First-principles data

* C4IrLa2Ni (#25): r2SCAN+rVV10 net magnetic moment μ 0.00 μ_B/atom
* K4NaNb3O10 (#8): r2SCAN meta-GGA net magnetic moment μ 0.00 μ_B/atom